Simulation summary

Task: estimate the r2SCAN+U result for Li3CuB3O7 (P-1).
Answer: ΔE_f -2.4 eV/atom

Q: What does r2SCAN shifted to the HSE06 gap give for Pb2B2S5 (P41212)?
A: The n_∞ is 2.77, the optical dielectric constant is 7.68, the real refractive index (589 nm) is 3.03, the long-wavelength birefringence is 0.071, the optical birefringence at 589 nm is 0.099 and the E_onset (direct absorption, α = 1/μm) is 2.64 eV.